| Crystal | Space group | Theory | Result |
|---|---|---|---|
| K3TiOF5 | Cm | r2SCAN meta-GGA | volume of the conventional unit cell 330.4 Å³; number of formula units Z 2 |
| Hf$_2$Se$_4$Br$_3$Cl | P1, triclinic | r2SCAN+D3(BJ) | unit-cell volume 270.8 Å³; number of formula units Z 1 |
| rubidium hafnium sulfide (Rb$_4$HfS$_4$) | I-42m, tetragonal | DFT (PBEsol) | conventional cell volume (18 atoms) 791.0 Å³; volume per atom 43.95 Å³ |
| niobium pentoxide | Pmmn, orthorhombic | CHGNet 0.3.0 (machine-learned potential) | unit cell volume 204.7 Å³; number of atoms in the cell 14 |
| hafnium titanium nitride (HfTiN) | Cmmm, orthorhombic | r2SCAN meta-GGA | volume of the unit cell 165.7 Å³; number of atoms in the cell 12 |
| lithium thallium telluride (Li$_3$TlTe$_3$) | Pm-3m, cubic | DFT (PBEsol) | cell volume (7 atoms) 212.2 Å³ |
| yttrium gold telluride (YAuTe$_2$) | R-3m, rhombohedral | r2SCAN meta-GGA | unit cell volume (hexagonal axes) 447.8 Å³; number of atoms in the cell 12 |
| Ba$_4$GeTeIBr | P2/m, monoclinic | vdW-DF2 | volume of the unit cell (8 atoms) 365.9 Å³ |